Computed values

## TaGe [P63/mmc]
SevenNet-0 (machine-learned potential) results
unit cell volume: 90.10 Å³
number of formula units Z: 2
volume per atom: 22.53 Å³

## CLu3 [Immm]
DFT (LDA) results
unit cell volume: 169.3 Å³
number of formula units Z: 2
volume per atom: 21.16 Å³